First-principles data

At the r2SCAN+rVV10 level, In4Se3S2 (C2/m) shows a volume of the conventional unit cell of 927.4 Å³ and a number of formula units Z of 4.
According to r2SCAN, Hf4Si5Se (Cmcm) has a volume of the conventional unit cell of 682.0 Å³ and a number of formula units Z of 4.
At the PBEsol level, FrInTe2 (P63/mmc) shows a volume of the conventional unit cell of 297.8 Å³, a number of formula units Z of 2 and a volume per atom of 37.22 Å³.
According to LDA, chalcopyrite MgSiAs2 has a volume of the conventional unit cell of 366.4 Å³, a number of atoms in the cell of 16 and a volume per atom of 22.90 Å³.
At the PET-OMAD-S (machine-learned potential) level, Bi2Mg3 (Pn-3m) shows a volume of the conventional unit cell of 309.6 Å³, a number of formula units Z of 2 and a volume per atom of 30.96 Å³.
According to PBE, BiRbF6 (R-3) has a volume of the conventional unit cell (hexagonal axes, 24 atoms) of 462.0 Å³ and a volume per atom of 19.25 Å³.
At the r2SCAN+U+rVV10 level, MnRbBrCl2 (R-3m) shows a volume of the conventional unit cell (hexagonal axes) of 1263 Å³ and a number of atoms in the cell of 45.
According to r2SCAN+D3(BJ)-ATM, Ba4SiGe (R-3m) has a volume of the conventional unit cell (hexagonal axes) of 756.5 Å³, a number of formula units Z of 3 and a volume per atom of 42.03 Å³.